Simulation summary

With r2SCAN, harmonic, we obtain for hexagonal MnFe5 in P6_3mc a high-to-low edge ratio of the lowest-lying vibrational band gap at the r2SCAN level (1 if no gap opens) of 1, a ZPVE (r²SCAN) of 38.5 meV per atom and a lattice vibrational entropy (r2SCAN, T = 298 K) of 167.4 J/(mol K). Calculations on tetragonal Be16SnGe15As32 in P-4 with r2SCAN, harmonic yield a high-to-low edge ratio of the lowest-lying vibrational band gap at the r2SCAN level (1 if no gap opens) of 1.06, a ZPVE (r²SCAN) of 48.7 meV per atom and a lattice vibrational entropy (r2SCAN, T = 298 K) of 1664 J/(mol K). Calculations on tetragonal Sc2Ni2Sn in P4/mbm with r2SCAN, harmonic yield a high-to-low edge ratio of the lowest-lying vibrational band gap at the r2SCAN level (1 if no gap opens) of 1, a ZPVE (r²SCAN) of 29.1 meV per atom and a lattice vibrational entropy (r2SCAN, T = 298 K) of 171.0 J/(mol K). With r2SCAN+rVV10, harmonic, we obtain for Pb31SnSe32 in Pm-3m (element: Sn) a high-to-low edge ratio of the lowest-lying vibrational band gap at the r2SCAN level (1 if no gap opens) of 1, a ZPVE (r²SCAN) of 15.3 meV per atom, a lattice vibrational entropy (r2SCAN, T = 298 K) of 3251 J/(mol K), a tin phonon band centre ω_av (r2SCAN) of 68 cm^-1, a tin mean force constant ⟨F⟩ calculated with r2SCAN of 38 N/m and a 1D u_rms(Sn) at 0 K (r2SCAN) of 0.0508 Å. With r2SCAN, harmonic, we obtain for hexagonal AcAu5 in P6/mmm a high-to-low edge ratio of the lowest-lying vibrational band gap at the r2SCAN level (1 if no gap opens) of 1, a ZPVE (r²SCAN) of 14.0 meV per atom and a lattice vibrational entropy (r2SCAN, T = 298 K) of 325.8 J/(mol K). Calculations on Ti2TaP6TeO24 in R3 with r2SCAN, harmonic yield a high-to-low edge ratio of the lowest-lying vibrational band gap at the r2SCAN level (1 if no gap opens) of 1.12, a ZPVE (r²SCAN) of 93.1 meV per atom and a lattice vibrational entropy (r2SCAN, T = 298 K) of 551 J/(mol K). With r2SCAN, harmonic, we obtain for monoclinic Sc2Ir3Al9 in C2/c a high-to-low edge ratio of the lowest-lying vibrational band gap at the r2SCAN level (1 if no gap opens) of 1.08, a ZPVE (r²SCAN) of 45.7 meV per atom and a lattice vibrational entropy (r2SCAN, T = 298 K) of 349 J/(mol K). Calculations on BaAu2Sb2 in P21/m with r2SCAN, harmonic yield a high-to-low edge ratio of the lowest-lying vibrational band gap at the r2SCAN level (1 if no gap opens) of 1, a ZPVE (r²SCAN) of 15.3 meV per atom and a lattice vibrational entropy (r2SCAN, T = 298 K) of 255.0 J/(mol K). With r2SCAN, harmonic, we obtain for orthorhombic Sr2Au3As in Imm2 a high-to-low edge ratio of the lowest-lying vibrational band gap at the r2SCAN level (1 if no gap opens) of 1.18, a ZPVE (r²SCAN) of 17.4 meV per atom and a lattice vibrational entropy (r2SCAN, T = 298 K) of 286.2 J/(mol K). With r2SCAN, harmonic, we obtain for orthorhombic La2WN3 in Immm a high-to-low edge ratio of the lowest-lying vibrational band gap at the r2SCAN level (1 if no gap opens) of 1, a ZPVE (r²SCAN) of 51.1 meV per atom and a lattice vibrational entropy (r2SCAN, T = 298 K) of 157.8 J/(mol K). Calculations on Ni3Si in Pm-3m (element: Ni) with r2SCAN, harmonic yield a high-to-low edge ratio of the lowest-lying vibrational band gap at the r2SCAN level (1 if no gap opens) of 1, a ZPVE (r²SCAN) of 43.4 meV per atom, a lattice vibrational entropy (r2SCAN, T = 298 K) of 100.0 J/(mol K), a nickel phonon band centre ω_av (r2SCAN) of 219 cm^-1, a nickel mean force constant ⟨F⟩ calculated with r2SCAN of 185 N/m and a 1D u_rms(Ni) at 0 K (r2SCAN) of 0.0392 Å. With r2SCAN, harmonic, we obtain for rhombohedral LiAl4O5(OH)3 in R3m a high-to-low edge ratio of the lowest-lying vibrational band gap at the r2SCAN level (1 if no gap opens) of 1.41, a ZPVE (r²SCAN) of 120.0 meV per atom and a lattice vibrational entropy (r2SCAN, T = 298 K) of 152 J/(mol K). Calculations on hexagonal Ba3AlN3 in P6_3/m with r2SCAN, harmonic yield a high-to-low edge ratio of the lowest-lying vibrational band gap at the r2SCAN level (1 if no gap opens) of 1.15, a ZPVE (r²SCAN) of 47.0 meV per atom and a lattice vibrational entropy (r2SCAN, T = 298 K) of 215.6 J/(mol K). With r2SCAN, harmonic, we obtain for monoclinic BiScO4 in P2/c a high-to-low edge ratio of the lowest-lying vibrational band gap at the r2SCAN level (1 if no gap opens) of 1, a ZPVE (r²SCAN) of 64.6 meV per atom and a lattice vibrational entropy (r2SCAN, T = 298 K) of 115.2 J/(mol K). With r2SCAN, harmonic, we obtain for tetragonal TaMo2 in I4/mmm a high-to-low edge ratio of the lowest-lying vibrational band gap at the r2SCAN level (1 if no gap opens) of 1, a ZPVE (r²SCAN) of 35.1 meV per atom and a lattice vibrational entropy (r2SCAN, T = 298 K) of 88.2 J/(mol K). Calculations on MgAl6O10 in Cm with r2SCAN, harmonic yield a high-to-low edge ratio of the lowest-lying vibrational band gap at the r2SCAN level (1 if no gap opens) of 1, a ZPVE (r²SCAN) of 90.7 meV per atom and a lattice vibrational entropy (r2SCAN, T = 298 K) of 189 J/(mol K).